Computed values

CaBeAsF [#129]; r²SCAN; ρ: 3.83 g/cm³; E_hull (compound itself excluded from the hull): -14 meV atom⁻¹; cohesive energy Ec: 4.49 eV per atom
Ba2SrAl2O6 [#12]; SevenNet-0 (machine-learned potential); softest optical mode frequency at q = 0 (negative if unstable): 15.48 cm-1